First-principles data

Compound; Symmetry; System; Method; Remark; Result
InAlS3; Cmc21, orthorhombic; free carriers (electrons); r2SCAN + SOC; -; maximum S²σ/τ at 600 K for abs(S) ≥ 100 μV/K 16 ×10¹⁰ W/(m K² s)
NbRuP; Pnma; electrons; r2SCAN + SOC; The undoped crystal's own electrons and holes change the coefficient by 10 μV/K or more up to 10²¹ per cm³ at 300 K, up to 10²¹ at 600 K and up to 10²¹ at 900 K, and the second set's often at heavier doping and lower temperature too. Those values hang on the overlap, and on giving electrons and holes the same relaxation time. r2SCAN can close a real gap. HSE06 gives these bands no gap; "Seebeck coefficient at 900 K and a carrier concentration of 1e+18 cm⁻³ -10 uV/K; Seebeck coefficient at 900 K and a carrier concentration of 1e+19 cm⁻³ -10 uV/K; Seebeck coefficient at 900 K and a carrier concentration of 1e+20 cm⁻³ -11 uV/K; Seebeck coefficient at 900 K and a carrier concentration of 1e+21 cm⁻³ -17 uV/K"
DyBi2O4Cl; P4/mmm; holes; r2SCAN + SOC; -; "Seebeck coefficient at 600 K and a carrier concentration of 1e+18 cm⁻³ 696 uV/K; Seebeck coefficient at 600 K and a carrier concentration of 1e+19 cm⁻³ 498 uV/K; Seebeck coefficient at 600 K and a carrier concentration of 1e+20 cm⁻³ 305 uV/K; Seebeck coefficient at 600 K and a carrier concentration of 1e+21 cm⁻³ 146 uV/K"
Ca2Pt2In; Immm; -; DFT (r2SCAN); -; "energy width ΔE of the hyperbolic window 0.00 eV; average interband ε₂ between 800 and 2500 nm 20"